Pb3Sn [P63/m] by linear response in PBEsol (remark: relaxed again into space group P6_3/mmc) => EPC constant λ 1.30
Tb₄As₃ [I4̄3d] by linear response in r2SCAN => EPC constant λ 0.81